First-principles data

| Crystal | Space group | Functional | Electric field gradient V_zz at Br [×10²¹ V/m²] | η_Q(Br) | Br NQCC (absolute value) [MHz] | Highest Br NQR frequency [MHz] |
|---|---|---|---|---|---|---|
| C8H7BrO4 | P2_1/c, No. 14 | r2SCAN+rVV10 | 79.9 | 0.16 | 596 | 299 |